Within PBEsol, L10 NiFe [P4/mmm] is found to have a cell volume V of 21.55 Å³ and a number of atoms in the cell of 2.

Within PET-MAD-S 1.6 (machine-learned potential), CsNa3Se6 [Cm] is found to have a cell volume V of 576.6 Å³, a number of atoms in the cell of 20 and a volume per atom of 28.83 Å³.

HfInTe2 [R-3m] was studied in PBEsol, where its cell volume V (hexagonal axes, 12 atoms) equals 372.0 Å³ and its volume per atom equals 31.00 Å³.

Within LDA, petedunnite (CaZnSi2O6) [C2/c] is found to have a cell volume V of 429.6 Å³, a number of formula units Z of 4 and a volume per atom of 10.74 Å³.

Within HSE06, La2Ni2O3N [Fmmm] is found to have a cell volume V (32 atoms) of 417.8 Å³.

Ba2PdGe2Si [Pmm2] was studied in r2SCAN+rVV10, where its cell volume V equals 158.2 Å³, its number of atoms in the cell equals 6 and its volume per atom equals 26.36 Å³.

Within PET-MAD-S 1.6 (machine-learned potential), YSc6AlN8 [Cmmm] is found to have a cell volume V of 362.9 Å³, a number of atoms in the cell of 32 and a volume per atom of 11.34 Å³.

Si5CGe4 [R3m] was studied in PBEsol, where its cell volume V (hexagonal axes, 30 atoms) equals 571.4 Å³.

Within r2SCAN+U, Sr3WO6 [I4_1/a] is found to have a cell volume V of 2291 Å³ and a number of formula units Z of 16.

InAlBi2 [Amm2] was studied in r2SCAN, where its cell volume V equals 227.1 Å³ and its number of atoms in the cell equals 8.

B2Al2NAs3 [C2] was studied in PBEsol, where its cell volume V equals 234.1 Å³ and its number of formula units Z equals 2.

Ca6MoWO12 [R-3] was studied in HSE06, where its cell volume V (hexagonal axes) equals 834.9 Å³ and its number of formula units Z equals 3.

Within Stillinger-Weber (force field), HgZn3S3Te [R3m] is found to have a cell volume V (hexagonal axes, 24 atoms) of 551.3 Å³.

Within PBEsol, AgAlTe2 [I-42d] is found to have a cell volume V of 478.6 Å³, a number of formula units Z of 4 and a volume per atom of 29.91 Å³.

Within HSE06, Ca2SnPbAsP [P4mm] is found to have a cell volume V (Z = 1) of 163.9 Å³ and a volume per atom of 27.32 Å³.

Cr4Fe2AlGa [Pmmn] was studied in PBEsol, where its cell volume V equals 180.5 Å³ and its number of atoms in the cell equals 16.

Within r2SCAN, Na3BaMgSn [P4/nmm] is found to have a cell volume V of 452.0 Å³ and a number of formula units Z of 2.

Rb2TaSBr5 [I4mm] was studied in HSE06, where its cell volume V (18 atoms) equals 612.6 Å³.

cubic YOF [F-43m] was studied in optB88-vdW, where its cell volume V equals 158.6 Å³ and its number of atoms in the cell equals 12.

Within HSE06, stannite Ag2ZnSiSe4 is found to have a cell volume V (16 atoms) of 391.2 Å³.

Within PBEsol, CsSrP [P4/nmm] is found to have a cell volume V of 224.9 Å³ and a number of formula units Z of 2.

Within r2SCAN+U, U4PuO10 [R-3m] is found to have a cell volume V (hexagonal axes) of 612.0 Å³ and a number of formula units Z of 3.

alpha-WO3 [P4/nmm] was studied in PET-OMAD-S (machine-learned potential), where its cell volume V equals 111.3 Å³ and its number of atoms in the cell equals 8.

FeInHf2O6 [P-1] was studied in r2SCAN+U, where its cell volume V (40 atoms) equals 549.2 Å³ and its volume per atom equals 13.73 Å³.